DFT results

At the DFT (r2SCAN) level, KHfF5 in Cmce shows an electronic permittivity of 2.23, a lowest optical vibration at Γ of 18 cm⁻¹ and a highest vibration at Γ, with the longitudinal shift of 635 cm⁻¹.
According to DFT (r2SCAN), YAg3(CN)6 in R-3m has an electronic permittivity of 2.33, a lowest optical vibration at Γ of 23 cm⁻¹ and a highest vibration at Γ, with the longitudinal shift of 2223 cm⁻¹.
At the DFT (r2SCAN) level, K2SnSi2O7 in R-3 shows an electronic permittivity of 2.78.
At the DFT (r2SCAN) level, LuAlF6 in P312 shows an electronic permittivity of 2.12, a lowest optical vibration at Γ of 101 cm⁻¹ and a highest vibration at Γ, with the longitudinal shift of 716 cm⁻¹.
According to DFT (r2SCAN), KAg2As in P4/nmm has an electronic permittivity of 8.02, a lowest optical vibration at Γ of 39 cm⁻¹ and a highest vibration at Γ, with the longitudinal shift of 234 cm⁻¹.
At the DFT (r2SCAN) level, Ra2CaCl6 in P-62m shows an electronic permittivity of 3.18.
According to DFT (r2SCAN), BaTeO3 in R3m has an electronic permittivity of 4.75, a lowest optical vibration at Γ of -24 cm⁻¹ and a highest vibration at Γ, with the longitudinal shift of 695 cm⁻¹.
At the DFT (r2SCAN) level, NaSi3BO8 in P-1 shows an electronic permittivity of 2.47.
At the DFT (r2SCAN) level, TlLaO2 in R-3m shows an electronic permittivity of 5.91, a lowest optical vibration of -38 cm⁻¹ and a top vibration frequency of 430 cm⁻¹.
At the DFT (r2SCAN) level, Li4SrP2 in R-3m shows an electronic permittivity of 6.67, a lowest optical vibration of 119 cm⁻¹, a highest vibration at Γ, with the longitudinal shift of 475 cm⁻¹ and a frequency of Li in step with its own copies of 354 cm⁻¹.
At the DFT (r2SCAN) level, scheelite-type NaTcO4 shows an electronic permittivity of 3.05, a lowest optical vibration of 99 cm⁻¹, a highest vibration at Γ, with the longitudinal shift of 966 cm⁻¹ and a width of negative permittivity between 770 and 1250 cm⁻¹ of 54 cm⁻¹.
At the DFT (r2SCAN) level, RbNaSiF6 in F-43m shows an electronic permittivity of 1.84, a lowest optical vibration of -63 cm⁻¹ and a highest vibration at Γ, with the longitudinal shift of 805 cm⁻¹.
According to DFT (r2SCAN), AlVO2F4 in Pc has an electronic permittivity of 3.31.
At the DFT (r2SCAN) level, LiGa(CN2)2 in C222 shows an electronic permittivity of 3.05, a lowest optical vibration at Γ of 173 cm⁻¹ and a highest vibration at Γ, with the longitudinal shift of 2283 cm⁻¹.
At the DFT (r2SCAN) level, LiZnI7 in P1 shows an electronic permittivity of 4.91, a lowest optical vibration at Γ of 18 cm⁻¹ and a highest vibration at Γ, with the longitudinal shift of 239 cm⁻¹.
According to DFT (r2SCAN), Cs2NaYCl6 in Fm-3m has an electronic permittivity of 2.70.
As measured, BaTiO3 (P4mm) has an electronic permittivity of 5.76 (square of refractive index). At the DFT (r2SCAN) level, BaTiO3 in P4bm shows an electronic permittivity of 5.35, a lowest optical vibration at Γ of 104 cm⁻¹, a highest vibration at Γ, with the longitudinal shift of 741 cm⁻¹ and a mean frequency of the polar vibrations of 158 cm⁻¹.
According to DFT (r2SCAN), Na3PO4 in Pnma has an electronic permittivity of 2.30, a lowest optical vibration of 60 cm⁻¹, a highest vibration at Γ, with the longitudinal shift of 1113 cm⁻¹ and a polar coupling factor 1/ε∞ − 1/ε0 of 0.309.
At the DFT (r2SCAN) level, ZnSb2O3Cl2 in Pnma shows an electronic permittivity of 3.99.
At the DFT (r2SCAN) level, Ba3W2O9 in R-3m shows an electronic permittivity of 4.49, a lowest optical vibration at Γ of -73 cm⁻¹ and a highest vibration at Γ, with the longitudinal shift of 882 cm⁻¹.
According to DFT (r2SCAN), Os2Ge3 in Pbcn has an electronic permittivity of 20.80.
At the DFT (r2SCAN) level, UMoO6 in R3 shows an electronic permittivity of 7.53.
At the DFT (r2SCAN) level, LaPaO4 in P4/mmm shows an electronic permittivity of 5.16, a lowest optical vibration at Γ of 115 cm⁻¹, a highest vibration at Γ, with the longitudinal shift of 612 cm⁻¹ and a mean frequency of the polar vibrations of 201 cm⁻¹.
According to DFT (r2SCAN), TlAcTe2 in R-3m has an electronic permittivity of 7.71.